Simulation summary

[DFT-r2SCAN] Sr₃YS₄ (R-3m): unit cell volume (hexagonal axes) = 613.0 Å³, number of formula units Z = 3, volume per atom = 25.54 Å³
[DFT-r2SCAN] MgTa₂N₄ (P4₁22): cell volume = 332.4 Å³, number of atoms in the cell = 28
[GFN1-xTB (tight binding)] wurtzite GaP (P6₃mc): cell volume V = 90.16 Å³, number of formula units Z = 2
[DFT-r2SCAN] LaOs₂Al₂B (P4/mmm): unit cell volume = 101.2 Å³, number of atoms in the cell = 6
[DFT-r2SCAN] Au₄Sn₃ (I4/mmm): unit cell volume = 312.0 Å³, number of formula units Z = 2, volume per atom = 22.29 Å³
[r²SCAN+rVV10] Y₃BiO₄Cl₄ (Pmm2): cell volume (12 atoms) = 206.9 Å³, volume per atom = 17.24 Å³
[DFT-r2SCAN] Ba2SiS4 (Pnma): volume of the conventional unit cell = 743.1 Å³, number of atoms in the cell = 28, volume per atom = 26.54 Å³
[DFT-r2SCAN] LiAlSi (P6₃mc): unit cell volume (6 atoms) = 101.2 Å³
[DFT-r2SCAN] Y₅Ga₂Sn₂ (Cmce): unit cell volume (36 atoms) = 968.0 Å³
[DFT-HSE06] Zn₄SSeTe₂ (R3m): volume of the conventional unit cell (hexagonal axes, 24 atoms) = 604.6 Å³, volume per atom = 25.19 Å³
[MACE-MPA-0+D3(BJ) (machine-learned potential)] tetradymite-type Sb₂SeTe₂ (R-3m): cell volume V (hexagonal axes, Z = 3) = 447.4 Å³, volume per atom = 29.82 Å³
[DFT-r2SCAN] YRu2Ge2 (I4/mmm): cell volume = 176.4 Å³, number of formula units Z = 2
[SCAN] BaBe₂As₂ (I4/mmm): volume of the unit cell (10 atoms) = 197.4 Å³, volume per atom = 19.74 Å³
[DFT-HSE06] SrGeN₂ (I-42d): conventional cell volume (Z = 4) = 229.0 Å³, volume per atom = 14.31 Å³
[DFT-PBEsol] GeCdZn₅Se₇ (R3m): conventional cell volume (hexagonal axes) = 1013 Å³, number of formula units Z = 3
[r²SCAN+rVV10] KLiBaCl₄ (P2₁/m): unit cell volume (14 atoms) = 369.7 Å³
[r²SCAN+rVV10] MgMn₂O₈ (P-3m1): unit-cell volume = 143.2 Å³, number of atoms in the cell = 11, volume per atom = 13.02 Å³
[DFT (LDA)] CuBr₂ (C2/m) (remark: doubtful: it relaxed to a cell whose proportions differ from the given one's by over 8%): conventional cell volume = 131.1 Å³, number of formula units Z = 2
[DFT-PBEsol] Cs2PtI6 (Fm-3m): unit cell volume = 1437 Å³, number of formula units Z = 4
[DFT-PBEsol] MgCN₂ (I-42d): conventional cell volume = 442.2 Å³, number of formula units Z = 8
[DFT-HSE06] ScSH (P-6m2): unit cell volume (Z = 1) = 37.00 Å³
[SevenNet-0 (machine-learned potential)] MgGaAlSe4 (I-4): unit-cell volume (14 atoms) = 365.8 Å³, volume per atom = 26.13 Å³
[EAM (force field)] PtTi (P4/mmm): unit-cell volume (Z = 1) = 32.21 Å³
[DFT-r2SCAN] SrPtF₅ (C2/c): unit cell volume (28 atoms) = 485.8 Å³, volume per atom = 17.35 Å³
[DFT-r2SCAN] BeSiB₂O₆ (Fdd2): unit cell volume = 648.0 Å³, number of formula units Z = 8
[PET-MAD-S 1.6 (machine-learned potential)] Rb₂LiIrCl₆ (I4/m) (remark: doubtful): unit cell volume = 485.4 Å³, number of formula units Z = 2
[DFT-HSE06] TlIn₇Ga₁₆N₂₄ (Pm): unit cell volume (48 atoms) = 606.2 Å³
[GFN1-xTB (tight binding)] WMo3S8 (P-6m2) (remark: doubtful: it relaxed to a cell whose proportions differ from the given one's by over 8%): unit cell volume = 210.7 Å³, number of formula units Z = 1
[DFT-HSE06] Fe₄Pt₄Ni (I4/mmm): cell volume V (18 atoms) = 250.9 Å³
[DFT-r2SCAN] UHf4C5 (R-3m): cell volume V (hexagonal axes, Z = 3) = 391.5 Å³
[MACE-MPA-0 (machine-learned potential)] NaLaMn₂O₆ (P4/mmm) (remark: not the ground state): volume of the conventional unit cell (Z = 1) = 114.7 Å³, volume per atom = 11.47 Å³
[DFT-PBEsol] Al₃BN₄ (Cm): conventional cell volume (Z = 2) = 148.9 Å³